Pd-Au-Zn compound PdAu6Zn (I4/mmm); r2SCAN; mean Bader charge on palladium atoms -0.08 e; mean Bader charge on gold atoms -0.11 e; mean Bader charge on zinc atoms 0.72 e